## CaPtIn5 in P4/mmm
r2SCAN results
mean atoms-in-molecules (AIM) charge on Ca: 1.29 e
mean atoms-in-molecules (AIM) charge on Pt: -1.34 e
mean atoms-in-molecules (AIM) charge on In: 0.01 e

## Mg13Fe in C2/m
r2SCAN results
mean atoms-in-molecules (AIM) charge on Mg: 0.66 e
mean atoms-in-molecules (AIM) charge on Fe: -7.31 e

## HfMo3Fe8 in P3m1
r2SCAN results
mean atoms-in-molecules (AIM) charge on Hf: 1.50 e
mean atoms-in-molecules (AIM) charge on Mo: 0.19 e
mean atoms-in-molecules (AIM) charge on Fe: -0.26 e

## AsP in C2/m
r2SCAN+rVV10 results
mean atoms-in-molecules (AIM) charge on As: 0.09 e
mean atoms-in-molecules (AIM) charge on P: -0.09 e

## Zr3TiNb3N8 in R-3m
r2SCAN results
mean atoms-in-molecules (AIM) charge on Zr: 2.13 e
mean atoms-in-molecules (AIM) charge on Ti: 1.89 e
mean atoms-in-molecules (AIM) charge on Nb: 2.00 e
mean atoms-in-molecules (AIM) charge on N: -1.79 e

## ordered Mg0.5Zn0.5Te in R3m
r2SCAN+rVV10 results
mean atoms-in-molecules (AIM) charge on Mg: 1.60 e
mean atoms-in-molecules (AIM) charge on Zn: 0.62 e
mean atoms-in-molecules (AIM) charge on Te: -1.11 e

## Nb2VRh5 in Pbam
r2SCAN results
mean atoms-in-molecules (AIM) charge on Nb: 1.37 e
mean atoms-in-molecules (AIM) charge on V: 1.07 e
mean atoms-in-molecules (AIM) charge on Rh: -0.76 e

## C8F8 in I41/a
r2SCAN+rVV10 results
mean atoms-in-molecules (AIM) charge on C: 0.67 e
mean atoms-in-molecules (AIM) charge on F: -0.67 e

## KSr2NpO5 in Immm
r2SCAN+U results
mean atoms-in-molecules (AIM) charge on K: 0.86 e
mean atoms-in-molecules (AIM) charge on Sr: 1.59 e
mean atoms-in-molecules (AIM) charge on Np: 2.62 e
mean atoms-in-molecules (AIM) charge on O: -1.33 e

## K3Mn2F7 in I4/mmm
r2SCAN+U results
mean atoms-in-molecules (AIM) charge on K: 0.90 e
mean atoms-in-molecules (AIM) charge on Mn: 1.63 e
mean atoms-in-molecules (AIM) charge on F: -0.85 e

## Ni5SiP in P4/mmm
r2SCAN results
mean atoms-in-molecules (AIM) charge on Ni: -0.01 e
mean atoms-in-molecules (AIM) charge on Si: 0.38 e
mean atoms-in-molecules (AIM) charge on P: -0.35 e

## ordered PtIn0.5Ga1.5 in Pmc21
r2SCAN results
mean atoms-in-molecules (AIM) charge on Pt: -1.27 e
mean atoms-in-molecules (AIM) charge on In: 0.77 e
mean atoms-in-molecules (AIM) charge on Ga: 0.59 e